| Compound | Space group | Functional | Result |
|---|---|---|---|
| C13H10ClNO2 | P-1 | r2SCAN+rVV10 | a-axis hole mass m_h,a 1.6 m₀ |
| NaMg₁₄GaS₁₆ | I4/mmm | derived from HSE06, and from the study of doping limits (r2SCAN, against HSE06's band edges) | energy span from the hole-doping limit to the electron-doping limit 0.61 eV |